According to BEEF-vdW, B19 TiPd (Pmma) has a cell volume (4 atoms) of 63.76 Å³.

According to r2SCAN+rVV10, KCoCl3 (Pm-3m) has a unit cell volume (Z = 1) of 113.0 Å³.

At the DFT (PBEsol) level, CsSnBr3 (R-3m) shows a unit cell volume (hexagonal axes, 15 atoms) of 572.5 Å³.

According to DFT (r2SCAN), Y6C2NS3 (C2/m) has a unit-cell volume of 445.2 Å³ and a number of formula units Z of 2.

According to MS2, D8m V5Si3 has a unit-cell volume of 409.3 Å³ and a number of formula units Z of 4.

According to r2SCANh, Rb2Cu2TiS4 (P42/mcm) has a cell volume of 416.2 Å³, a number of formula units Z of 2 and a volume per atom of 23.12 Å³.

At the DFT (PBEsol) level, Nb2Mn3Ge (P63/mmc) shows a cell volume V (Z = 2) of 159.8 Å³.

According to DFT (PBEsol), LuGa2Al2 (I4/mmm) has a conventional cell volume (10 atoms) of 181.9 Å³.

At the r2SCAN+D3(BJ) level, Hf2SiAsTe2 (P-4m2) shows a conventional cell volume (Z = 1) of 136.9 Å³ and a volume per atom of 22.81 Å³.

According to PET-OMAD-S (machine-learned potential), Sc2Pd4ZnIn (C2) has a volume of the unit cell of 778.8 Å³ and a number of atoms in the cell of 48.

At the DFT (r2SCAN) level, Sc4Sb2O (I4/mmm) shows a cell volume V (Z = 2) of 280.3 Å³.

According to PET-OMat-S (machine-learned potential), Sr4HgSnS6 (P-3m1) has a unit-cell volume (12 atoms) of 317.4 Å³.

At the DFT (r2SCAN) level, CrPd4 (I4/m) (remark: not the ground state) shows a conventional cell volume (Z = 2) of 148.3 Å³ and a volume per atom of 14.83 Å³.

According to PBE+D3(BJ), HfTe2 (P-3m1) has a unit cell volume (3 atoms) of 85.68 Å³.

At the DFT (PBEsol) level, ZrNi4P2 (P42/mnm) shows a conventional cell volume (14 atoms) of 166.3 Å³.

According to SCAN+rVV10, K2YO6I (Fm-3m) has a cell volume V (Z = 4) of 551.2 Å³.

At the MACE-MPA-0+D3(BJ) (machine-learned potential) level, Ga2SeS (P-3m1) shows a cell volume V (8 atoms) of 188.2 Å³.

At the BEEF-vdW level, Pt3Pd3Ag3In2Ga (Cmm2) shows a volume of the unit cell of 413.8 Å³ and a number of formula units Z of 2.

At the DFT (r2SCAN) level, W3Mo4 (I4/mmm) shows a volume of the conventional unit cell (14 atoms) of 220.5 Å³ and a volume per atom of 15.75 Å³.

At the DFT (PBEsol) level, ZrRh (Cmmm) shows a unit cell volume (Z = 4) of 137.5 Å³ and a volume per atom of 17.19 Å³.

At the DFT (PBEsol) level, Al2GeO5 (Cmcm) shows a unit cell volume (32 atoms) of 318.6 Å³.

According to DFT (r2SCAN), LaIn3Bi2 (C2/c) has a cell volume of 707.1 Å³, a number of atoms in the cell of 24 and a volume per atom of 29.46 Å³.

According to SCAN, Mo2GeSi3 (P4/mmm) has a conventional cell volume (12 atoms) of 164.3 Å³.

At the DFT (PBE) level, Ba2YNbO6 (Fm-3m) shows a unit-cell volume (Z = 4) of 615.0 Å³.

At the DFT (PBEsol) level, Ti4CrAlN2 (P-6m2) shows a conventional cell volume (Z = 1) of 100.0 Å³ and a volume per atom of 12.51 Å³.

According to DFT (r2SCAN), Ti2MoB2 (Cmmm) has a volume of the unit cell of 114.8 Å³ and a number of atoms in the cell of 10.

At the PET-MAD-S 1.6 (machine-learned potential) level, RbTlO2 (R-3m) shows a unit-cell volume (hexagonal axes, Z = 3) of 202.1 Å³.

According to PET-OMat-S+D3(BJ) (machine-learned potential), RbVN2 (Fd-3m) has a conventional cell volume of 567.9 Å³, a number of formula units Z of 8 and a volume per atom of 17.75 Å³.

At the DFT (LDA) level, cubic Laves phase LuAl2 (Fd-3m) shows a unit cell volume (Z = 8) of 438.0 Å³.

At the SevenNet-l3i5 (machine-learned potential) level, In6BiSbTe4 (C2/m) shows a cell volume V of 740.6 Å³ and a number of formula units Z of 2.

At the DFT (r2SCAN) level, WB (P-6m2) shows a volume of the unit cell of 22.75 Å³, a number of formula units Z of 1 and a volume per atom of 11.38 Å³.

At the PBE+U level, TlNiHfF7 (Cmcm) shows a conventional cell volume of 597.6 Å³ and a number of atoms in the cell of 40.